Computed values

Formula, Space group, Case, Theory, Average isomer shift relative to Ru metal [mm/s]
BaRu3Ge6, Cmcm, 99Ru Mössbauer spectrum, r2SCAN, -0.42
Ru5ScTa4, P4/mmm, 99Ru Mössbauer effect, r2SCAN, -0.03
IrRu5Zr6, Immm, 99Ru Mössbauer effect, r2SCAN, -0.07
La2Ru3, Fdd2, 99Ru Mössbauer spectrum, r2SCAN, 0.21